Calculated properties

MgCdSn2As4 (magnesium cadmium tin arsenide) [I-4, tetragonal] | r2SCAN+rVV10 | electric field gradient (EFG) Vzz at magnesium nuclei: 0.37 ×10²¹ V/m² | EFG asymmetry (Mg): 0.00 | magnitude of the Mg quadrupole coupling constant: 1.80 MHz | highest Mg NQR frequency: 0.541 MHz | electric field gradient (EFG) Vzz at cadmium nuclei: 1.58 ×10²¹ V/m² | EFG asymmetry (Cd): 0.00
Sc-Ni-Ga compound ScNi4Ga [Cmmm, orthorhombic] | r2SCAN | electric field gradient (EFG) Vzz at scandium nuclei: 4.59 ×10²¹ V/m² | EFG asymmetry (Sc): 0.37 | magnitude of the Sc quadrupole coupling constant: 24.4 MHz | highest Sc NQR frequency: 5.16 MHz | electric field gradient (EFG) Vzz at gallium nuclei: 8.30 ×10²¹ V/m² | EFG asymmetry (Ga): 0.96
Sr2BN2H [Pnma, orthorhombic] | r2SCAN | electric field gradient (EFG) Vzz at boron nuclei: -3.45 ×10²¹ V/m² | EFG asymmetry (B): 0.01 | magnitude of the B quadrupole coupling constant: 3.38 MHz | highest B NQR frequency: 1.69 MHz | electric field gradient (EFG) Vzz at hydrogen nuclei: 0.055 ×10²¹ V/m² | EFG asymmetry (H): 0.77
Y6PtTe3S2 [C2/m, monoclinic] | r2SCAN+rVV10 | electric field gradient (EFG) Vzz at sulfur nuclei: -0.18 ×10²¹ V/m² | EFG asymmetry (S): 0.29 | magnitude of the S quadrupole coupling constant: 0.295 MHz | highest S NQR frequency: 0.150 MHz
BaCo2(PO4)2 [P-3, trigonal] | r2SCAN+U | electric field gradient (EFG) Vzz at barium nuclei: -1.66 ×10²¹ V/m² | EFG asymmetry (Ba): 0.00 | magnitude of the Ba quadrupole coupling constant: 9.47 MHz | highest Ba NQR frequency: 4.74 MHz | electric field gradient (EFG) Vzz at cobalt nuclei: 2.06 ×10²¹ V/m² | EFG asymmetry (Co): 0.00
Y4GaCSb [Cmcm, orthorhombic] | r2SCAN | electric field gradient (EFG) Vzz at gallium nuclei: -3.21 ×10²¹ V/m² | EFG asymmetry (Ga): 0.02 | magnitude of the Ga quadrupole coupling constant: 13.3 MHz | highest Ga NQR frequency: 6.63 MHz | electric field gradient (EFG) Vzz at carbon nuclei: 1.12 ×10²¹ V/m² | EFG asymmetry (C): 0.13
Cu2PdF8 (copper palladium fluoride) [P21/c, monoclinic] | r2SCAN+U | electric field gradient (EFG) Vzz at copper nuclei: -23.0 ×10²¹ V/m² | EFG asymmetry (Cu): 0.14 | magnitude of the Cu quadrupole coupling constant: 122 MHz | highest Cu NQR frequency: 61.4 MHz
Rb2TlVCl6 (rubidium thallium vanadium chloride) [P21/m, monoclinic] | r2SCAN+U+rVV10 | electric field gradient (EFG) Vzz at thallium nuclei: -5.66 ×10²¹ V/m² | EFG asymmetry (Tl): 0.58 | electric field gradient (EFG) Vzz at vanadium nuclei: 7.44 ×10²¹ V/m² | EFG asymmetry (V): 0.12 | magnitude of the V quadrupole coupling constant: 9.35 MHz | highest V NQR frequency: 2.00 MHz
Li2IrPdN [P4/mmm] | r2SCAN | electric field gradient (EFG) Vzz at lithium nuclei: 0.15 ×10²¹ V/m² | magnitude of the Li quadrupole coupling constant: 0.141 MHz | highest Li NQR frequency: 0.071 MHz | electric field gradient (EFG) Vzz at nitrogen nuclei: -4.22 ×10²¹ V/m² | EFG asymmetry (N): 0.00
KLi6SbO6 [R-3m] | r2SCAN | electric field gradient (EFG) Vzz at potassium nuclei: -2.27 ×10²¹ V/m² | EFG asymmetry (K): 0.00 | magnitude of the K quadrupole coupling constant: 3.31 MHz | highest K NQR frequency: 1.66 MHz | electric field gradient (EFG) Vzz at lithium nuclei: 0.21 ×10²¹ V/m² | EFG asymmetry (Li): 0.29
BiSiTe3 [R-3, rhombohedral] | r2SCAN+rVV10 | electric field gradient (EFG) Vzz at bismuth nuclei: 8.02 ×10²¹ V/m² | EFG asymmetry (Bi): 0.00 | magnitude of the Bi quadrupole coupling constant: 81.9 MHz | highest Bi NQR frequency: 13.6 MHz | electric field gradient (EFG) Vzz at silicon nuclei: -2.67 ×10²¹ V/m² | EFG asymmetry (Si): 0.00
copper(II) telluride [P4/nmm, tetragonal] | r2SCAN+rVV10 | electric field gradient (EFG) Vzz at copper nuclei: 1.14 ×10²¹ V/m² | EFG asymmetry (Cu): 0.00 | magnitude of the Cu quadrupole coupling constant: 6.07 MHz | highest Cu NQR frequency: 3.03 MHz | electric field gradient (EFG) Vzz at tellurium nuclei: -14.3 ×10²¹ V/m² | EFG asymmetry (Te): 0.00
ordered In0.2Ga0.6Al0.2 [C2/m, monoclinic] | r2SCAN | electric field gradient (EFG) Vzz at indium nuclei: 6.00 ×10²¹ V/m² | EFG asymmetry (In): 0.71 | magnitude of the In quadrupole coupling constant: 112 MHz | highest In NQR frequency: 17.9 MHz | electric field gradient (EFG) Vzz at aluminum nuclei: -1.35 ×10²¹ V/m² | EFG asymmetry (Al): 0.07
MgZrP2 (magnesium zirconium phosphide) [R-3m, rhombohedral] | r2SCAN | electric field gradient (EFG) Vzz at magnesium nuclei: 0.15 ×10²¹ V/m² | EFG asymmetry (Mg): 0.00 | magnitude of the Mg quadrupole coupling constant: 0.706 MHz | highest Mg NQR frequency: 0.212 MHz | electric field gradient (EFG) Vzz at zirconium nuclei: -1.18 ×10²¹ V/m² | EFG asymmetry (Zr): 0.00
Fe-Co-Pt compound Fe5CoPt2 [I4/mmm, tetragonal] | r2SCAN | electric field gradient (EFG) Vzz at cobalt nuclei: 2.16 ×10²¹ V/m² | EFG asymmetry (Co): 0.00 | magnitude of the Co quadrupole coupling constant: 21.9 MHz | highest Co NQR frequency: 4.70 MHz
Mg-Zn-Ga compound MgZn6Ga12 [R-3, rhombohedral] | r2SCAN | electric field gradient (EFG) Vzz at magnesium nuclei: 2.49 ×10²¹ V/m² | EFG asymmetry (Mg): 0.00 | magnitude of the Mg quadrupole coupling constant: 12.0 MHz | highest Mg NQR frequency: 3.60 MHz | electric field gradient (EFG) Vzz at zinc nuclei: -2.12 ×10²¹ V/m² | EFG asymmetry (Zn): 0.98
La-Ni-Al compound La2Ni3Al9 [C2/c, monoclinic] | r2SCAN | electric field gradient (EFG) Vzz at lanthanum nuclei: 1.58 ×10²¹ V/m² | EFG asymmetry (La): 0.65 | magnitude of the La quadrupole coupling constant: 7.88 MHz | highest La NQR frequency: 1.61 MHz
La-Sc-In compound La14ScIn [P4/mmm, tetragonal] | r2SCAN | electric field gradient (EFG) Vzz at scandium nuclei: -0.64 ×10²¹ V/m² | EFG asymmetry (Sc): 0.00 | magnitude of the Sc quadrupole coupling constant: 3.42 MHz | highest Sc NQR frequency: 0.733 MHz | electric field gradient (EFG) Vzz at indium nuclei: 1.53 ×10²¹ V/m² | EFG asymmetry (In): 0.00
C20H17NO [P-1] | r2SCAN+rVV10 | electric field gradient (EFG) Vzz at oxygen nuclei: -17.7 ×10²¹ V/m² | EFG asymmetry (O): 0.21 | magnitude of the O quadrupole coupling constant: 11.0 MHz | highest O NQR frequency: 3.26 MHz | electric field gradient (EFG) Vzz at nitrogen nuclei: -9.00 ×10²¹ V/m² | EFG asymmetry (N): 0.21
Y8GeAs4S3 [R-3m, rhombohedral] | r2SCAN | electric field gradient (EFG) Vzz at germanium nuclei: -0.72 ×10²¹ V/m² | EFG asymmetry (Ge): 0.00 | magnitude of the Ge quadrupole coupling constant: 3.39 MHz | highest Ge NQR frequency: 0.565 MHz | electric field gradient (EFG) Vzz at sulfur nuclei: 1.34 ×10²¹ V/m² | EFG asymmetry (S): 0.10
MgNiMnF6 (magnesium nickel manganese fluoride) [P-31c, trigonal] | r2SCAN+U | electric field gradient (EFG) Vzz at magnesium nuclei: 0.41 ×10²¹ V/m² | EFG asymmetry (Mg): 0.00 | magnitude of the Mg quadrupole coupling constant: 1.97 MHz | highest Mg NQR frequency: 0.590 MHz | electric field gradient (EFG) Vzz at nickel nuclei: 0.087 ×10²¹ V/m² | EFG asymmetry (Ni): 0.00
Hf-W-In compound Hf2WIn [P4/mmm, tetragonal] | r2SCAN | electric field gradient (EFG) Vzz at indium nuclei: -2.54 ×10²¹ V/m² | EFG asymmetry (In): 0.00 | magnitude of the In quadrupole coupling constant: 47.5 MHz | highest In NQR frequency: 7.91 MHz
ordered Sc0.125Ga0.875N [Cm, monoclinic] | r2SCAN | electric field gradient (EFG) Vzz at scandium nuclei: 0.80 ×10²¹ V/m² | EFG asymmetry (Sc): 0.33 | magnitude of the Sc quadrupole coupling constant: 4.25 MHz | highest Sc NQR frequency: 0.902 MHz
Ba6Bi2SbI3 [C2/m, monoclinic] | r2SCAN+rVV10 | electric field gradient (EFG) Vzz at bismuth nuclei: 11.9 ×10²¹ V/m² | EFG asymmetry (Bi): 0.00 | magnitude of the Bi quadrupole coupling constant: 121 MHz | highest Bi NQR frequency: 20.2 MHz | electric field gradient (EFG) Vzz at antimony nuclei: 5.15 ×10²¹ V/m² | EFG asymmetry (Sb): 0.00